* Fm-3m HfC(100) on Fm-3m CaO(100): r²SCAN+rVV10 with HSE06 band edges (remark: this method failed a lab check: a barrier's change between two metals on one substrate) electron Schottky barrier 1.67 eV, hole Schottky barrier 3.64 eV
* P63/mmc Ta2AlC(0001) on Fm-3m BaO(100): r²SCAN+rVV10 with HSE06 band edges (remark: this method failed a lab check: a barrier's change between two metals on one substrate) electron Schottky barrier -0.0581 eV, hole Schottky barrier 3.28 eV
* tetragonal TiAl(001) on cubic CrN(100): r²SCAN+rVV10 with HSE06 band edges (remark: this method failed a lab check: a barrier's change between two metals on one substrate) electron Schottky barrier 0.33 eV, hole Schottky barrier 1.29 eV
* GaN channel with an a-Dy0.9Si0.1O1.55 dielectric: r²SCAN with hybrid band edges (remark: a learned potential made the glass; this method failed a lab check: barrier for electrons; 4f levels left out) CBM of Dy0.9Si0.1O1.55 relative to GaN 1.385 eV